PBE+U gives Mn2V4O13 (Fmmm) (remark: another spin order may be lower) a magnetic moment of 8.00 μB per formula unit.

r2SCAN meta-GGA gives ErWB4 (P6/mmm) (remark: 4f moments left out) a magnetic moment of 0.00 μB per formula unit.

HSE06 hybrid DFT predicts that CsPb2Ta3O10 (#123) has a magnetic moment of 0.00 μB per formula unit.

r2SCAN+rVV10 gives Zr2Te5 (C2/m) a magnetic moment of 0.00 μB per formula unit.

r2SCAN meta-GGA gives SrCa2(CO3)3 (#159) a magnetic moment of 0.00 μB per formula unit.

r2SCAN meta-GGA predicts that FeCoPd4Ni5 (#8) (remark: another spin order may be lower) has a magnetic moment of 10.09 μB per formula unit.

r2SCAN meta-GGA gives Co4Pd (#12) (remark: another spin order may be lower) a magnetic moment of 7.89 μB per formula unit.

r2SCAN meta-GGA gives VCo3Ni12 (P4/mmm) a magnetic moment of 0.00 μB per formula unit.

DFT (PBE) predicts that Li2CrO3 (#9) (remark: another spin order may be lower) has a magnetic moment of 2.00 μB per formula unit.

r2SCAN meta-GGA gives IrGe2 (#225) a magnetic moment of 0.00 μB per formula unit.

DFT-LDA predicts that Fe3Pd4 (C2/m) has a magnetic moment of 9.89 μB per formula unit.

r2SCAN meta-GGA predicts that AgAlTi2O6 (#55) has a magnetic moment of 0.00 μB per formula unit.